Computed values

formula, space group, functional, result
CeS4Cl4, P-1, r2SCAN+rVV10, volume of the unit cell (Z = 1) 242.7 Å³
Ag2AlBZrO6, R3m, MACE-MPA-0 (machine-learned potential), "volume of the unit cell (hexagonal axes, Z = 3) 436.3 Å³"
Ba3SrNb2O9, P-3m1, SevenNet-0+D3(BJ) (machine-learned potential), volume of the unit cell (Z = 1) 239.7 Å³
Nb3SeS5, Cm, rev-vdW-DF2, volume of the unit cell 358.9 Å³; number of formula units Z 2; volume per atom 19.94 Å³
SrHg3Ti4O12, R3, HSEsol, "volume of the unit cell (hexagonal axes, 60 atoms) 667.8 Å³"
ZnPdP, F-43m, MACE-MPA-0 (machine-learned potential), volume of the unit cell (Z = 4) 195.4 Å³
MnFeSi, P-62m, PET-OMat-S (machine-learned potential), volume of the unit cell 108.5 Å³; number of formula units Z 3; volume per atom 12.05 Å³
CaIrSn2, Immm, rev-vdW-DF2, volume of the unit cell 759.7 Å³; number of atoms in the cell 32; volume per atom 23.74 Å³
C13H12Cl2N4OS, P-1, r2SCAN+rVV10, volume of the unit cell 685.7 Å³; number of formula units Z 2; volume per atom 10.39 Å³
Ti3VCo4, P4/mmm, GGA-PBEsol, volume of the unit cell 99.41 Å³; number of atoms in the cell 8; volume per atom 12.43 Å³
CaGe2O5, Pbam, HSE, volume of the unit cell 347.5 Å³; number of formula units Z 4; volume per atom 10.86 Å³
YPSe2S2, P-1, r2SCAN+rVV10, volume of the unit cell 310.1 Å³; number of formula units Z 2
Sc2Zr2Se3S3, Pm, GGA-PBEsol, volume of the unit cell 221.2 Å³; number of atoms in the cell 10
fluorite CaF2, -, optB86b-vdW, volume of the unit cell (Z = 4) 161.9 Å³; volume per atom 13.49 Å³
Y2LuB6, R-3m, GGA-PBEsol, "volume of the unit cell (hexagonal axes, Z = 3) 311.4 Å³"
Ta2V2CrRh, Pm, PET-OMat-S (machine-learned potential), volume of the unit cell 89.06 Å³; number of formula units Z 1
low-temperature Co3Sn2, -, r²SCAN, volume of the unit cell (Z = 4) 306.0 Å³
Y3Pd2In3, Cmcm, r²SCAN, volume of the unit cell 758.4 Å³; number of formula units Z 4; volume per atom 23.70 Å³
In2SbAs, P-4m2, GGA-PBE, volume of the unit cell 133.1 Å³; number of formula units Z 1
Cd2SiGeP3Bi, P1, r²SCAN, volume of the unit cell (8 atoms) 195.3 Å³
MgZn5S6, R3, GGA-PBEsol, "volume of the unit cell (hexagonal axes, 36 atoms) 712.7 Å³"
Cu2InAlS4, I-4, r²SCAN, volume of the unit cell (16 atoms) 315.2 Å³
Pd17Ga5Th10O18, I4/mmm, r²SCAN, volume of the unit cell (Z = 2) 1515 Å³
ZrPd5In, P4/mmm, GGA-PBEsol, volume of the unit cell 119.0 Å³; number of atoms in the cell 7
orthorhombic-I ZrO2, Pbca, r²SCAN, volume of the unit cell 271.2 Å³; number of atoms in the cell 24
Nb2BAs, P6_3/mmc, r²SCAN, volume of the unit cell 119.0 Å³; number of formula units Z 2
ScAl2BN4, Pm, GGA-PBE, volume of the unit cell 81.37 Å³; number of atoms in the cell 8; volume per atom 10.17 Å³
K2MnI5Br, I4mm, r²SCAN, volume of the unit cell (18 atoms) 683.6 Å³
In2AlP2Sb, Imm2, PET-OMat-S (machine-learned potential), volume of the unit cell 329.8 Å³; number of formula units Z 2
Ba2CdTe3, Pnma, r²SCAN, volume of the unit cell (Z = 4) 919.0 Å³
LaNi2P2, I4/mmm, r²SCAN, volume of the unit cell 160.3 Å³; number of formula units Z 2
LaPd2Ge2, I4/mmm, SCAN, volume of the unit cell (Z = 2) 191.6 Å³